Calculated properties

## Sc$_5$IrAg$_4$ [P4/mmm], 193Ir Mössbauer spectrum
r²SCAN results
chemical isomer shift of Ir relative to iridium metal: 1.51 mm/s

## VIrAl$_2$ [P4/mmm], 193Ir Mössbauer spectrum
r²SCAN results
chemical isomer shift of Ir relative to iridium metal: -0.21 mm/s

## TaCrIr$_2$ [P4/mmm], 193Ir Mössbauer spectrum
r²SCAN results
chemical isomer shift of Ir relative to iridium metal: 0.94 mm/s

## Sc$_8$RuIr$_2$ [C2/m], 193Ir Mössbauer spectrum
r²SCAN results
chemical isomer shift of Ir relative to iridium metal: 2.12 mm/s

## BaRhIr$_2$Ga$_4$ [R$\bar{3}$m], 193Ir Mössbauer spectrum
r²SCAN results
chemical isomer shift of Ir relative to iridium metal: -0.24 mm/s

## Y4IrAg3 [R-3m], 193Ir Mössbauer spectrum
r²SCAN results
chemical isomer shift of Ir relative to iridium metal: 1.97 mm/s

## La$_2$Ir$_2$Zn$_3$ [C2/m], 193Ir Mössbauer spectrum
r²SCAN results
chemical isomer shift of Ir relative to iridium metal: 1.06 mm/s

## RbPaIrO$_6$ [Imma], 193Ir Mössbauer spectrum
r²SCAN results
chemical isomer shift of Ir relative to iridium metal: 0.86 mm/s

## Sc7IrBr12 [R-3], 193Ir Mössbauer spectrum
r²SCAN+rVV10 results
chemical isomer shift of Ir relative to iridium metal: 3.94 mm/s

## Sr6IrN [C2/m], 193Ir Mössbauer spectrum
r²SCAN+rVV10 results
chemical isomer shift of Ir relative to iridium metal: 2.82 mm/s

## Ca$_2$IrSi [R3m], 193Ir Mössbauer spectrum
r²SCAN+rVV10 results
chemical isomer shift of Ir relative to iridium metal: 1.44 mm/s

## Hf6IrSn [R-3], 193Ir Mössbauer spectrum
r²SCAN results
chemical isomer shift of Ir relative to iridium metal: 1.70 mm/s

## Y$_4$Mg$_3$Ir [P4/mmm], 193Ir Mössbauer spectrum
r²SCAN results
chemical isomer shift of Ir relative to iridium metal: 1.67 mm/s

## Tl$_2$IrBr$_2$Cl$_4$ [C2/m], 193Ir Mössbauer spectrum
r²SCAN+rVV10 results
chemical isomer shift of Ir relative to iridium metal: -1.15 mm/s

## KIr2F11 [I4/mcm], 193Ir Mössbauer spectrum
r²SCAN results
chemical isomer shift of Ir relative to iridium metal: -0.54 mm/s

## ScIr$_2$Al [P4/mmm], 193Ir Mössbauer spectrum
r²SCAN results
chemical isomer shift of Ir relative to iridium metal: 0.15 mm/s